DFT results

| formula | space group | system | functional | remark | effective mass of electrons [m₀] | experiment |
|---|---|---|---|---|---|---|
| zinc-blende InP | F-43m | strained +4.5% in shear between [001] and [110] | GLLB-SC | - | 0.08 | unstrained InP (F-43m): electron mass 0.077 m_e (conductivity) |
| monoclinic MnGa2I4Br4 | C2/m | - | r2SCAN+U+rVV10 | - | 0.76 | - |
| monoclinic NaTiSbO5 | C2/c | - | r2SCAN meta-GGA | - | 1.30 | - |
| SnC | P63mc | +1.6% uniaxial strain along [11-20] | optB88-vdW | - | 0.10 | - |
| rhombohedral BaSc2HfO6 | R3 | - | r2SCAN+D3(BJ) | - | 2.17 | - |
| monoclinic Ge6H22N2O6P2 | P21/c | - | vdW-DF-C09 | - | 0.94 | - |
| Cs3RbOI2 | Immm | - | r2SCAN meta-GGA | - | 0.37 | - |
| tetragonal BaGa2Po4 | I422 | - | r2SCAN+rVV10 | - | 0.20 | - |
| triclinic InGa4AsPSb3 | P1 | - | r2SCAN meta-GGA | doubtful: the gap is so narrow that the bands may be inverted | 0.03 | - |
| monoclinic ordered KTe0.5Se1.5 | Cc | - | DFT (PBEsol) | doubtful | 0.90 | - |
| tetragonal Cs2RbSr2Br7 | I4/mmm | - | r2SCAN+rVV10 | - | 0.40 | - |
| hexagonal Bi2Si3O9 | P63/m | at 8 GPa | TPSS | - | 1.07 | - |